Pt2RhW (I-4m2) by DFT-r2SCAN -> 400–700 nm absorption cross section per volume of a sphere in water in the small-particle limit 6.1 μm²/μm³, 700–1350 nm absorption cross section per volume of a sphere in water in the small-particle limit 3.4 μm²/μm³
Na2IrNi (R3m) by HSE06+D3(BJ) -> net magnetic moment μ 0.32 μB per atom
a-SiO2/largely crystalline HfO2 with a dipole layer of mixed oxide, 50% La plus 50% Lu by r²SCAN with HSE06's opening (remark: a learned potential made the glass) -> calculated slab band gap 4.994 eV
I41/amd CaCrO4(101) on F-43m InP(100) by r²SCAN+rVV10 -> interfacial work of separation 0.73 J/m2, minimum distance across the interface d_min 2.23 Å, interface dipole Δ -1.24 eV
Mg3Se2Te2 (P21/c) by HSEsol, of the electrons alone, at long wavelengths -> n_max − n_min 0.126, refractive index n 2.391
C8H9Cl2NO4 (P-1) by r²SCAN+rVV10 -> CBM effective mass 6.30 m_e
C10H10O6 (P-1) by r²SCAN+rVV10 -> 2p orbital population per C atom (occupied states) 2.5, C 2p-band center vs. VBM (occupied states) -5.45 eV, 1s orbital population per H atom (occupied states) 0.6, H 1s-band center vs. VBM (occupied states) -6.22 eV, 2p orbital population per O atom (occupied states) 4.5, O 2p-band center vs. VBM (occupied states) -4.88 eV
N8O3RbTi10 (R-3m) by r²SCAN+rVV10 -> shear modulus μ 147 GPa, elastic modulus 368 GPa
Br5Cl2Mn2Rb3 (I4/mmm) by r²SCAN+U+rVV10 -> E_hull 36 meV per atom, ρ 3.69 g/cm³
cadmium telluride (110)/indium antimonide (110) heterointerface by r²SCAN+rVV10 with HSE06 band edges -> Ev(CdTe) - Ev(InSb) -0.737 eV, Ec(CdTe) - Ec(InSb) 0.466 eV; vs experiment: the interface of InSb with CdTe: valence band offset 0.87 eV (InSb's edge is the higher)
B3HO11Zn6 (R3c) by r²SCAN shifted to the HSE06 gap -> long-wavelength refractive index 1.65, electronic part of the relative permittivity (εel) 2.71, real refractive index (589 nm) 1.67, static electronic birefringence 0.047, optical anisotropy Δn (589 nm) 0.049, Abbe coefficient 52
Cs3VF6 (R-3m) by r²SCAN+U -> electron effective mass for density of states calculations 21 m_e, Nc at 300 K 2.5e+21 per cm³, energy offset of the next same-spin conduction band 1.62 eV, exchange splitting between the conduction band minima of the two spin channels 1.22 eV, hole DOS mass mdh 25 m_e, VB effective density of states at 300 K 3.1e+21 per cm³
marcasite-type ruthenium diphosphide, conduction electrons by r²SCAN + spin-orbit coupling (remark: The undoped crystal's own electrons and holes change the coefficient by 10 μV/K or more up to 10¹⁸ per cm³ at 600 K and up to 10¹⁹ at 900 K, and the second set's often at heavier doping and lower temperature too. Those values, of which some even have their sign reversed, hang on the gap, and on giving electrons and holes the same relaxation time. r2SCAN usually makes a gap too narrow. HSE06 gives these bands a gap of 1.05 eV) -> (PF/τ)_max (300 K) 8.7 ×10¹⁰ W/(m K² s), (PF/τ)_max (600 K) 24 ×10¹⁰ W/(m K² s), (PF/τ)_max (900 K) 51 ×10¹⁰ W/(m K² s)
C10H19NO6 (P1) by r²SCAN+rVV10 -> 2p orbital population per C atom (occupied states) 2.7, C 2p-band center vs. VBM (occupied states) -5.49 eV, 1s orbital population per H atom (occupied states) 0.7, H 1s-band center vs. VBM (occupied states) -5.54 eV, 2p orbital population per O atom (occupied states) 4.7, O 2p-band center vs. VBM (occupied states) -3.82 eV
Co2Lu4NiZn (R-3m), with the lattice vectors of Sc4Co2NiZn by SevenNet-l3i5 (machine-learned potential) -> K0 157 GPa
Cu2In2PdPtTi2 (P-4m2) by DFT-r2SCAN -> formation enthalpy -0.47 eV per atom
BaCa2S3 (P-3m1) by PET-OMat-S (machine-learned potential) -> minimum optical phonon frequency ω_min at the Γ point (imaginary modes negative) 83.26 cm-1
AgAlCuZn (P4mm) by PET-OMat-S (machine-learned potential) (remark: doubtful: it relaxed to a cell whose proportions differ from the given one's by over 8%) -> volume 14.7 A^3/atom
GeLaPtSi2 (I4mm) by DFT-r2SCAN -> La 5d partial density of states at the Fermi level per eV per La atom 0.19, La 4f partial density of states at the Fermi level per eV per La atom 0.10, Pt 5d partial density of states at the Fermi level per eV per Pt atom 0.12, Ge 4s partial density of states at the Fermi level per eV per Ge atom 0.015, Ge 4p partial density of states at the Fermi level per eV per Ge atom 0.19, Si 3p partial density of states at the Fermi level per eV per Si atom 0.18
PtRu (Pmmn) by DFT-r2SCAN -> volume 14.4 A^3/atom
GdNSc2Zn (P4/mmm), under 7.5 GPa by MACE-MPA-0 (machine-learned potential) -> volume 17.5 A^3/atom
Ca2S6Tl2U (C2/m) by r²SCAN + spin-orbit coupling -> valence-band spin splitting 0.00 meV, valence-band linear Rashba/Dresselhaus spin-splitting coefficient 0.00 eV Å, conduction-band spin splitting Δc 0.00 meV, coefficient α of the linear-in-k spin splitting in the conduction band 0.00 eV Å
Al4NiO8Zn (R3m) by r²SCAN+U -> ab-plane effective electron mass 12 m_e
CaGa2N4Si (I-42m) by DFT-r2SCAN -> K/G 2.11, speed of sound (longitudinal) 7.49 km/s, transverse speed of sound 4.04 km/s, mean sound velocity vm 4.50 km/s, θ_Debye 591 K, minimum phonon thermal conductivity 1.7 W m⁻¹ K⁻¹
CrCuHfS4 (Cm) by DFT-r2SCAN -> K0 66 GPa
LaLiNp2O8 (Cmmm) by DFT-r2SCAN -> spacing between the uppermost valence band and the next one of like spin 0.51 eV
BrLa3O4 (Cmcm), absolute temperature 600 K by DFT-r2SCAN -> median mean free path of heat carriers 4.5 nm, median group velocity of heat-carrying phonons 2.0 km/s, median heat-carrier lifetime 2.7 ps
Y2In2Al (C2/m) by DFT-r2SCAN -> plasma frequency 2.92 eV, r.m.s. Fermi speed 3.64 ×10⁵ m/s, ρλ 22.4 ×10⁻¹⁶ Ω m², minimum plasma frequency 2.51 eV, ħω_p (max) 3.38 eV, figure of merit ρλ along the optimal transport axis 16.7 ×10⁻¹⁶ Ω m²
Br3CsIn (Imm2), biaxial ε∥ = -3%, (001) plane by DFT-r2SCAN -> minimum optical phonon frequency ω_min at the Γ point (imaginary modes negative) 21.15 cm-1, relative permittivity εr (electronic contribution, averaged over directions) 2.909, direction-averaged n(0) 1.706
Ca2S2Se2Sn (Pbam) by SevenNet-0 (machine-learned potential) -> K0 25 GPa
CaCoO8P2Sr (P-1) by r²SCAN+U (remark: without LO-TO splitting) -> highest phonon wavenumber at q = 0 (without LO–TO splitting) 1140 cm-1
As3Pd5 (P21/m), compare: mixture by BEEF-vdW against the same mixture relaxed again -> E(compound) − E(competing-phase mixture) in BEEF-vdW -3 meV per atom